According to strained cells' levels (r2SCAN, without spin-orbit coupling), monoclinic Sr2GeI2 [P21/m, monoclinic] (temperature: 600, bands: hse06, carriers: electrons, doping: 19) has an electrons' deformation potential of 3.1 eV. According to strained cells' levels (r2SCAN, without spin-orbit coupling), triclinic WRe2Te4 [P-1, triclinic] (temperature: 600, bands: hse06, carriers: electrons, doping: 19) has an electrons' deformation potential of 0.8 eV. At the strained cells' levels (r2SCAN, without spin-orbit coupling) level, trigonal Cs2NaSn3Sb3 [P3m1, trigonal] (temperature: 600, bands: hse06, carriers: electrons, doping: 19) shows an electrons' deformation potential of 1.8 eV.